According to rVV10, a sheet of monoclinic Hf$_{2}$Zr$_{3}$Se$_{4}$Te$_{6}$ (Cm) (number of layers: 2) has a cleaving energy of 0.4 J m⁻². At the DFT-r2SCAN level, cubic ZrAl$_{7}$ (Fm$\bar{3}$m) shows a number of electrons in occupied 4d states per Zr atom of 3.5, an occupied Zr 4d band centre relative to E$_{F}$ of -2.53 eV, a number of electrons in occupied 3p states per Al atom of 2.0 and an occupied Al 3p band centre relative to E$_{F}$ of -4.15 eV. At the DFT-HSE06 level, a random alloy of Ca$_{0.1}$Ba$_{0.9}$MoO$_{4}$ (I4$_{1}$/a) shows a computed E$_{g}$ of 5.5 eV. According to DFT-PBEsol, tetragonal Ag$_{4}$I$_{3}$Br (I$\bar{4}$2m) has an atomic volume of 32 A^3/atom. At the DFT-r2SCAN level, Ca2Rh4SnGe3 (P-4m2) shows a number of electrons in occupied 4d states per Rh atom of 8.5, an occupied Rh 4d band centre relative to E$_{F}$ of -2.78 eV, a number of electrons in occupied 5s states per Sn atom of 1.4, an occupied Sn 5s band centre relative to E$_{F}$ of -8.11 eV, a number of electrons in occupied 5p states per Sn atom of 2.7 and an occupied Sn 5p band centre relative to E$_{F}$ of -3.67 eV. At the r2SCAN+rVV10 level, monoclinic Ac$_{2}$Cu (C2/m) shows a shear modulus of 17 GPa and a Young's modulus E of 43 GPa. According to DFT-r2SCAN, trigonal V$_{2}$Mn$_{4}$Al$_{3}$ (P$\bar{3}$m1) has a mass density of 5.32 g/cm^3, an energy above the convex hull of competing phases of 15 meV atom⁻¹, a cohesion energy of 4.01 eV per atom and a density of states at the Fermi level of 0.44 per eV per atom. At the DFT-HSE06 level, cubic BaPd$_{4}$F$_{12}$ (Im$\bar{3}$m) shows a computed E$_{g}$ of 0.0 eV.